First-principles data

compound, symmetry, method, remark, result
Sr₂Au₃Bi, "P2₁/m, No. 11", GGA-PBEsol, -, M_tot 0.00 μB per formula unit
Co3Fe, P4/mmm, GGA-PBE, not the ground state, magnetic moment per formula unit 4.00 μB
Cu₃GaS₄, "I4̄2m, No. 121", r²SCAN, -, magnetic moment 0.00 μB per formula unit
Co₂Be₇Si₂, "Pm, No. 6", r²SCAN, -, total magnetic moment per formula unit 0.00 μB
SrCeGa₄, "P6/mmm, No. 191", r²SCAN, the magnetic order is undecided, net moment 0.00 μB/formula unit
PdF₄ (palladium tetrafluoride), "I4₁md, No. 109", r²SCAN+rVV10, -, total magnetic moment 0.00 μB/formula unit
MnFeB2, P21/m, GGA-PBE, -, magnetic moment 3.08 μB per formula unit
(NS2Cl4)2(SO4), P1, r²SCAN+D4, -, net magnetic moment 0.00 μB/formula unit
Li₄Ni₃Mn₃O₁₂, "P1̄, No. 2", r²SCAN+U, the magnetic order is undecided, net moment 9.00 μB/formula unit
PdAl₂, "Fm3̄m, No. 225", r²SCAN, -, total spin moment per formula unit 0.00 μB
RbZn₃Sb₃, "Pm3̄n, No. 223", r²SCAN+rVV10, -, magnetic moment 0.00 μB/formula unit
Zr₃Ti₂Ga₃, "P6₃/mcm, No. 193", r²SCAN, -, total spin moment 1.79 μB per formula unit
Ca₉As₂S₆, "Pnma, No. 62", r²SCAN, -, magnetic moment per formula unit 0.00 μB
CdMoTeO₆ (cadmium telluromolybdate), "P4̄2₁m, No. 113", r²SCAN+D4, -, net moment 0.00 μB/formula unit
VOCl (vanadium(III) oxychloride), "Pmmn, No. 59", r²SCAN, -, total magnetic moment per formula unit 0.00 μB
K2BaMnV2O8, P-3m1, r²SCAN+U, the magnetic order is undecided, net magnetisation per formula unit 5.00 Bohr magnetons